Simulation summary

GeLu₃O₂₄V₇W (space group P1, triclinic) by HSE (remark: the magnetic order is undecided) => min(E_non-FM) − EFM 0.0 meV per magnetic atom